DFT results

With DFT-r2SCAN, we obtain for YMgPd5Si2 [P4/mmm] a mean Bader charge on yttrium atoms of 1.74 e, a mean Bader charge on magnesium atoms of 1.64 e, a mean Bader charge on palladium atoms of -0.83 e and a mean Bader charge on silicon atoms of 0.39 e. Calculations on Mg6Bi3Sb [Cmc21] with r2SCAN+rVV10 yield a ρ of 5.06 g/cm³. Calculations on MnTi2O5 [Cmcm] with r2SCAN+U yield an elastic tensor component C11 of 301 GPa, an elastic tensor component C12 of 159 GPa, an elastic tensor component C13 of 117 GPa, an elastic tensor component C22 of 278 GPa, an elastic tensor component C23 of 115 GPa and an elastic tensor component C33 of 263 GPa. With RPA@r2SCAN, we obtain for Ga2AlBN4 [P3m1] a formation energy per atom of -0.77 eV per atom. Calculations on Ge2S3Se [Pm] with rev-vdW-DF2 yield a Hill shear modulus of 22.95 GPa, a polycrystalline Young's modulus (Hill) of 57.47 GPa and a Poisson's ratio (Voigt–Reuss–Hill average) of 0.252. With DFT-r2SCAN, we obtain for Mg2Rh6C [Fm-3m] a mean Bader charge on magnesium atoms of 1.63 e, a mean Bader charge on rhodium atoms of -0.43 e and a mean Bader charge on carbon atoms of -0.66 e. With HISS, we obtain for the (110) surface plane of La2PdAl2 intermetallic [C2/m] (8.4 Å slab) a DOS near E_F (about ±0.2 eV) of 0.557 states/eV per atom. With r2SCAN+SOC, we obtain for Nb7Co6 μ phase a MAE/V of 0.27 MJ/m³ and an E_MAE of 0.053 meV per magnetic atom. Calculations on Al3NbO4(PO4)2 [C2] with DFT-r2SCAN yield a self-trapping energy of the electron polaron of 1.21 eV, a self-trapped electron level depth of 2.45 eV and an energy level below the CBM of an electron self-trapped on Nb of 2.45 eV. With DFT-PBEsol, we obtain for Pb3Sn3S2Se4 [P-3m1] a lowest optical phonon frequency at Γ (imaginary shown as negative) of 31.59 cm^-1. With r2SCAN shifted to the HSE06 gap, we obtain for half-Heusler ZrCoSb [F-43m] a refractive index extrapolated to infinite wavelength of 3.88, an ε_inf of 15.1, a real refractive index (589 nm) of 4.70, a direct absorption onset at α = 1 μm⁻¹ of 2.52 eV, a calculated energy difference ΔE (absorption onset minus band gap) of 0.96 eV and a direct absorption onset at α = 10 μm⁻¹ of 2.58 eV. Calculations on holes in PdSi3P2 [P1] with HSE06+SOC yield a Seebeck coefficient S at T = 900 K and doping concentration 1e+19 cm⁻³ of 189 μV/K, a Seebeck coefficient S at T = 900 K and doping concentration 1e+20 cm⁻³ of 256 μV/K and a Seebeck coefficient S at T = 900 K and doping concentration 1e+21 cm⁻³ of 109 μV/K.